DFT results

* Ba2ZrMoO6 in #139, bands: r2scan, kelvin: 600: r2SCAN+DMFT on the frontier bands at 600 K z component of the instantaneous local moment in frontier-band DMFT 1.98 μ_B